Calculated properties

Q: What does DFT-LDA give for Sn2BiSbTe5 [R3m] (remark: without LO-TO splitting)?
A: The highest zone-center phonon frequency is 161 cm-1.

Q: What does PET-OMat-S (machine-learned potential) give for FeNi5 [P-62m] (remark: without LO-TO splitting)?
A: The highest zone-center phonon frequency is 289 cm-1.